1. intermetallic LaIr₂Ga₂ in P4/nmm: r2SCAN η_Q(La) 0.00
2. intermetallic Ba₈Sr₆Pt in R-3: r2SCAN η_Q(Sr) 0.61
3. intermetallic Hf₂MnPt in P4/mmm: r2SCAN η_Q(Hf) 0.00, principal EFG component V_zz at the Mn site 1.85 ×10²¹ V/m², η_Q(Mn) 0.00
4. barium gadolinium plutonium oxide (Ba₂GdPuO₆) in Fm-3m: r2SCAN+U η_Q(O) 0.01, O NQCC (absolute value) 0.243 MHz, frequency of the uppermost O NQR line 0.073 MHz
5. intermetallic BaSr₂Ga₂ in Cmc2₁: r2SCAN+rVV10 η_Q(Ba) 0.11
6. strontium manganese iron oxide (Sr₄MnFe₃O₁₂) in Im-3m: r2SCAN+U η_Q(Fe) 0.00
7. intermetallic W₃RuIr₂ in P4/mmm: r2SCAN η_Q(Ru) 0.00
8. Cs₂YbFe(CN)₆ in Fm-3m: r2SCAN η_Q(N) 0.00, N NQCC (absolute value) 2.97 MHz, frequency of the uppermost N NQR line 2.23 MHz
9. CeAu4Si2 in Cmmm: r2SCAN η_Q(Si) 0.24
10. intermetallic MnPt₁₂Sn₃ in P4/mmm: r2SCAN η_Q(Mn) 0.00, Mn NQCC (absolute value) 1.15 MHz, frequency of the uppermost Mn NQR line 0.346 MHz
11. c-sodium tetraselenophosphate: r2SCAN η_Q(Se) 0.00
12. A-site-ordered perovskite GdCu₃Fe₄O₁₂: r2SCAN+U η_Q(Fe) 0.00, principal EFG component V_zz at the O site 8.29 ×10²¹ V/m², η_Q(O) 0.97, O NQCC (absolute value) 5.13 MHz, frequency of the uppermost O NQR line 1.36 MHz
13. Cs2ZnRu(CN)6 in Fm-3m: r2SCAN η_Q(N) 0.00, N NQCC (absolute value) 2.89 MHz, frequency of the uppermost N NQR line 2.17 MHz
14. intermetallic ThHg₂ in P6₃/mmc: r2SCAN η_Q(Th) 0.00
15. Cr6AlGe in Pm-3: r2SCAN η_Q(Ge) 0.00, Ge NQCC (absolute value) 3.40 MHz, frequency of the uppermost Ge NQR line 0.566 MHz
16. rubidium lithium manganese bromide (Rb₄LiMn₃Br₁₂) in Im-3m: r2SCAN+U+rVV10 η_Q(Mn) 0.00, Mn NQCC (absolute value) 21.5 MHz, frequency of the uppermost Mn NQR line 6.45 MHz